Calculated properties

Ca4Fe9O17 in P1; r2SCAN+U; distance to the next valence band of its spin 1.04 eV
TlCdO(PO4) in C2/c; r2SCAN shifted to the HSE06 gap; refractive index at 589 nm (nearly perpendicular to the bc plane) 1.85; refractive index at 589 nm (along b) 1.96; refractive index at 589 nm (at 5° from c) 1.97
In4SnS4 in Pa-3, (111) surface; r2SCAN; surface ionization energy 5.8 eV
La8P3Te4S in R-3m; r2SCAN+rVV10; field gradient Vzz (P) -0.34 ×10²¹ V/m²; field gradient's asymmetry (P) 0.94; field gradient Vzz (S) 0.20 ×10²¹ V/m²; field gradient's asymmetry (S) 0.00; quadrupole coupling size (S) 0.339 MHz; highest NQR line (S) 0.169 MHz
Mo4N3 (110) in Imm2; r2SCAN; surface energy 2.5 J/m²
AgCrSnS4 in Imma; r2SCAN; field gradient Vzz (Sn) -3.98 ×10²¹ V/m²; field gradient's asymmetry (Sn) 0.30
IrPtZn4Ge2 in P-6m2; r2SCAN; interband ε2 (3 eV) 14; interband ε2 (5 eV) 10
C9H12N2O4 in Cc; r2SCAN+SOC; valence spin splitting 0.00 meV; conduction spin splitting 0.00 meV